First-principles data

Crystal; Symmetry; Theory; Result; measured
tetragonal Li1 Pu4 Tl5; No. 123; r²SCAN; "formation energy relative to the convex hull 1 meV per atom; cohesive energy per atom 2.77 eV/atom; N(EF) 1.09 per eV per atom; Sommerfeld constant without mass enhancement 25.8 mJ/(mol K²); density 12.83 g/cm^3; formation energy with SOC -0.294 eV/atom"; -
tetragonal Ag1 In4 Ti2; No. 139; r²SCAN; "formation energy relative to the convex hull 89 meV per atom; cohesive energy per atom 3.25 eV/atom; N(EF) 0.37 per eV per atom; Sommerfeld constant without mass enhancement 6.02 mJ/(mol K²); density 7.22 g/cm^3"; -
orthorhombic ordered Ba₁.₅Sr₀.₅In; No. 26; r²SCAN; "formation energy relative to the convex hull 16 meV per atom; cohesive energy per atom 2.54 eV/atom; N(EF) 1.04 per eV per atom; Sommerfeld constant without mass enhancement 7.32 mJ/(mol K²); density 4.66 g/cm^3"; -
Pu3Al; Pm-3m; r²SCAN; "formation energy relative to the convex hull 0.0 meV per atom; cohesive energy per atom 3.65 eV/atom; N(EF) 0.66 per eV per atom; Sommerfeld constant without mass enhancement 6.20 mJ/(mol K²); density 12.58 g/cm^3; formation energy with SOC -0.273 eV/atom"; Pu3Al (SrPb3 type, P4/mmm): density 13.45 g/cm³ (X-ray diffraction)
rhombohedral Hg1 S2 Sn1; No. 160; GGA-PBEsol; absolute entropy at 298.15 K 174.60 J/(mol K); -
tetragonal As1 Ge3 Ir4 La2; No. 115; r²SCAN; "formation energy relative to the convex hull 0.0 meV per atom; cohesive energy per atom 5.98 eV/atom; N(EF) 0.36 per eV per atom; Sommerfeld constant without mass enhancement 8.4 mJ/(mol K²); density 11.88 g/cm^3; formation energy with SOC -0.876 eV/atom"; -
orthorhombic Mg3 Pd5; No. 55; r²SCAN; "formation energy relative to the convex hull 0.0 meV per atom; cohesive energy per atom 3.83 eV/atom; N(EF) 0.27 per eV per atom; Sommerfeld constant without mass enhancement 5.20 mJ/(mol K²); density 8.18 g/cm^3"; -
CuMo6Se8; R-3; r²SCAN; "formation energy relative to the convex hull 62 meV per atom; cohesive energy per atom 4.40 eV/atom; N(EF) 0.66 per eV per atom; Sommerfeld constant without mass enhancement 23.2 mJ/(mol K²); density 6.84 g/cm^3"; -